Calculated properties

Formula; Space group; Case; Method; Result
Ti3B4Sb; P-6m2, No. 187; element: Sb; PBEsol, harmonic, at constant volume; constant-volume heat capacity at 298 K (PBEsol, harmonic approximation) 136.8 J/(mol K)
CdZrO3; R-3; -; PET-OMAD-S (machine-learned potential); "lowest zone-center optical phonon frequency (negative if imaginary) 106.4 1/cm; mean linear thermal expansivity at 300 K 8.420 ppm/K; mean Gruneisen parameter ⟨γ⟩ (300 K) 1.367; heat capacity at 300 K under constant pressure 102.90 J/(mol K); third-law entropy at 298.15 K 114.25 J/(mol K)"